According to DFT-LDA, zinc blende ZnSe (space group F4̄3m, no. 216) has a unit cell volume of 173.8 Å³ and a number of atoms in the cell of 8. At the DFT-LDA level, W₂MoSiGe₅ (space group C2, no. 5) shows a cell volume of 258.1 Å³ and a number of formula units Z of 2. According to GGA-PBEsol, PbSnBi₂ (space group Fm3̄m, no. 225) has a unit cell volume of 463.0 Å³ and a number of formula units Z of 4. At the DFT-LDA level, C10H10Br6IN2P (space group C2/m) shows a unit-cell volume of 849.5 Å³, a number of formula units Z of 2 and a volume per atom of 14.16 Å³. According to GGA-PBEsol, BaSr₃Zn₃F₁₄ (space group P31m, no. 157) has a unit-cell volume (Z = 1) of 290.2 Å³. According to HSE, WTaRuNi (space group Pmmm, no. 47) has a unit-cell volume (Z = 1) of 57.00 Å³. At the GGA-PBEsol level, Ti₈AgPdZn₂ (space group I4/mmm, no. 139) shows a volume of the conventional unit cell (24 atoms) of 381.2 Å³. At the PBE+D3(BJ) level, Bi₂Sb₂STe₅ (space group Pm, no. 6) shows a cell volume V of 312.4 Å³ and a number of formula units Z of 1. According to GGA-PBEsol, ScGaAl₂O₆ (space group R3m, no. 160) has a cell volume (hexagonal axes, Z = 3) of 301.9 Å³ and a volume per atom of 10.06 Å³. According to r2SCAN+U, CaY₂VO₆ (space group P1, no. 1) has a unit-cell volume (Z = 1) of 129.9 Å³. According to HSE, T2-MgAl2C2 (space group P-3m1) has a unit cell volume of 56.70 Å³, a number of formula units Z of 1 and a volume per atom of 11.34 Å³. According to EAM (force field), 4H-Au (space group P63/mmc) has a unit cell volume of 67.32 Å³ and a number of atoms in the cell of 4. According to AM05, SrHF (space group F4̄3m, no. 216) has a unit cell volume (Z = 4) of 194.8 Å³ and a volume per atom of 16.24 Å³. At the PET-OMat-S (machine-learned potential) level, chalcopyrite MgGeP₂ shows a unit cell volume of 361.2 Å³ and a number of atoms in the cell of 16. According to r²SCAN, Sr2Pd3In (space group R-3m) has a conventional cell volume (hexagonal axes) of 394.6 Å³, a number of formula units Z of 3 and a volume per atom of 21.92 Å³. At the r2SCAN+SOC level, rock-salt PbSe (space group Fm-3m) shows a unit-cell volume of 234.4 Å³ and a number of formula units Z of 4.